According to HSE, YMoN3 (C2/c) has a K_HSE06 of 70.9 GPa, a shear modulus (HSE06) of 48 GPa and a HSE06 Young's modulus of 116 GPa.